Computed values

crystal, space group, theory, remark, result
InCd2Ag3Ba3Ge6, "F222, #22", PET-MAD-S 1.6 (machine-learned potential), -, conventional cell volume (60 atoms) 1436 Å³; volume per atom 23.94 Å³
Rh4Fe3Cr, "P4/mmm, #123", DFT (r2SCAN), -, conventional cell volume (Z = 1) 108.5 Å³
wurtzite HgTe, -, DFT (LDA), -, conventional cell volume 132.9 Å³; number of atoms in the cell 4
rhombohedral Fe17Y2, -, DFT (r2SCAN), -, conventional cell volume (hexagonal axes) 782.6 Å³; number of atoms in the cell 57; volume per atom 13.73 Å³
AuAg2Y3Te6, "P31m, #157", hybrid DFT (HSE06), -, conventional cell volume 379.2 Å³; number of formula units Z 1; volume per atom 31.60 Å³
Cu7Au, "Fm-3m, #225", EAM (force field), -, conventional cell volume (Z = 4) 400.2 Å³
PdRhTi6, "Pm-3, #200", DFT (r2SCAN), -, conventional cell volume 126.6 Å³; number of atoms in the cell 8; volume per atom 15.83 Å³
NaCs2AsCl6, "Fm-3m, #225", DFT-PBEsol, -, conventional cell volume (Z = 4) 1132 Å³
V4Co3MgO12, "Im-3, #204", PET-OMat-S (machine-learned potential), -, conventional cell volume (40 atoms) 404.0 Å³; volume per atom 10.10 Å³
Sb2Mn2O7, "Fd-3m, #227", DFT-PBEsol, not the ground state, conventional cell volume 984.0 Å³; number of atoms in the cell 88
Ru3VY2, "P6_3/mmc, #194", DFT (r2SCAN), -, conventional cell volume (12 atoms) 210.6 Å³
CuLaAs2, "P4/nmm, #129", DFT (LDA), -, conventional cell volume 158.8 Å³; number of formula units Z 2
H4PbPCl3, R3, DFT-PBEsol, -, conventional cell volume (hexagonal axes) 536.5 Å³; number of atoms in the cell 27; volume per atom 19.87 Å³
AlGa3InAs5, "R3m, #160", PET-OMAD-S (machine-learned potential), -, conventional cell volume (hexagonal axes) 715.7 Å³; number of atoms in the cell 30
La2NiZn, Fm-3m, DFT (r2SCAN), -, conventional cell volume 389.1 Å³; number of atoms in the cell 16
Bi2RuVO6, P4/mmm, DFT-PBEsol, -, conventional cell volume 117.9 Å³; number of formula units Z 1